According to DFT (r2SCAN), CaBe2Ge2-type SmNi2As2 (remark: 4f moments left out) has a total magnetic moment per formula unit of 0.00 Bohr magnetons. According to DFT (r2SCAN), LiPuAs2 (#11) (remark: the magnetic order is undecided) has a total magnetic moment per formula unit of 0.01 Bohr magnetons. According to hybrid DFT (HSE06), LaDy2BiThO4Te (#99) (remark: 4f moments left out) has a total magnetic moment per formula unit of 0.00 Bohr magnetons. According to DFT (r2SCAN), Be3VO4 (Pm-3m) has a total magnetic moment per formula unit of 0.00 Bohr magnetons. At the DFT (r2SCAN) level, dipotassium oxide (#129) shows a total magnetic moment per formula unit of 0.00 Bohr magnetons. At the DFT (r2SCAN) level, NaBaFe4As4 (Cmmm) shows a total magnetic moment per formula unit of 0.00 Bohr magnetons. According to DFT (LDA), D019 Fe3Ge (P63/mmc) has a total magnetic moment per formula unit of 5.84 Bohr magnetons. According to DFT (r2SCAN), Cr4Al3 (#139) has a total magnetic moment per formula unit of 0.00 Bohr magnetons. At the DFT (r2SCAN) level, Fe2Rh5Ir (#139) shows a total magnetic moment per formula unit of 0.00 Bohr magnetons. According to r2SCAN+U, RbNiRhF6 (P312) has a total magnetic moment per formula unit of 2.00 Bohr magnetons. According to HSE06+D3, LaBiOSe2 (#166) has a total magnetic moment per formula unit of 0.00 Bohr magnetons. According to DFT (r2SCAN), B2 indium(III) nitride has a total magnetic moment per formula unit of 0.15 Bohr magnetons. At the r2SCAN+rVV10 level, BiHgO2Cl (#11) shows a total magnetic moment per formula unit of 0.00 Bohr magnetons. According to DFT (r2SCAN), LaPt2Ge2 (P4/nmm) has a total magnetic moment per formula unit of 0.00 Bohr magnetons. According to r2SCAN+U, alpha-gallium(III) oxide (#167) has a total magnetic moment per formula unit of 0.00 Bohr magnetons. At the DFT (r2SCAN) level, Y3Au4Ga7 (#12) shows a total magnetic moment per formula unit of 0.00 Bohr magnetons. According to r2SCAN+U, ZnNiTe3O8 (#5) has a total magnetic moment per formula unit of 0.00 Bohr magnetons. According to DFT (LDA), cubic CoZrF6 (Fm-3m) (remark: other calculations of this phase find no net moment) has a total magnetic moment per formula unit of 3.00 Bohr magnetons. At the DFT (r2SCAN) level, Zr8C5O4 (Immm) shows a total magnetic moment per formula unit of 0.00 Bohr magnetons. According to revPBE, CaMn2As2 (#164) has a total magnetic moment per formula unit of 0.00 Bohr magnetons. According to AM05, AlB2-type MnB2 (P6/mmm) (remark: in its own antiferromagnetic order) has a total magnetic moment per formula unit of 0.00 Bohr magnetons. At the hybrid DFT (HSE06) level, CrAlSe3 (Cmc21) shows a total magnetic moment per formula unit of 3.0 Bohr magnetons. At the DFT (LDA) level, MgZn2CoF8 (#2) (remark: another spin order may be lower) shows a total magnetic moment per formula unit of 3.0 Bohr magnetons. At the DFT (r2SCAN) level, HgCo(SCN)4 (I-4) shows a total magnetic moment per formula unit of 3.00 Bohr magnetons. According to r2SCAN+rVV10, PdZrF8 (#15) has a total magnetic moment per formula unit of 0.00 Bohr magnetons. According to DFT (r2SCAN), La12Fe3In2 (#139) has a total magnetic moment per formula unit of 0.00 Bohr magnetons. At the r2SCAN+U level, Cr7TiO12 (#1) shows a total magnetic moment per formula unit of 2.0 Bohr magnetons. At the DFT (r2SCAN) level, BaCoC (#62) shows a total magnetic moment per formula unit of 0.00 Bohr magnetons. At the DFT (r2SCAN) level, indium(III) bromide (#166) shows a total magnetic moment per formula unit of 0.00 Bohr magnetons. According to DFT (r2SCAN), Ti6GaGe5Sb4Te2 (#25) has a total magnetic moment per formula unit of 0.00 Bohr magnetons. According to DFT (r2SCAN), Mg2HgCdS4 (#31) has a total magnetic moment per formula unit of 0.00 Bohr magnetons. According to r2SCANh, Be7PbGe8P16 (P-4) has a total magnetic moment per formula unit of 0.00 Bohr magnetons.